DFT results

When SrTi15C12O6 [P-31m] is calculated with r²SCAN, the V/N is 11 A^3/atom. We ran r²SCAN on monoclinic LiZn3F8 [Cm] and found that its ⟨V_Bader⟩(Li) is 3.2 Å^3, its ⟨V_Bader⟩(Zn) is 8.2 Å^3 and its ⟨V_Bader⟩(F) is 14.8 Å^3. We ran r²SCAN on orthorhombic Cu2MoO4 [Fddd] and found that its crystal density is 4.31 g/cc. When NaCoPO4 [P21/c] is calculated with r2SCAN+U, the elastic modulus c46 is 0.1 GPa.